| formula | symmetry | theory | cell volume (70 atoms) [Å³] |
|---|---|---|---|
| monoclinic C16H10HgN4S4 | C2, #5 | HSE06+D3 | 903.1 |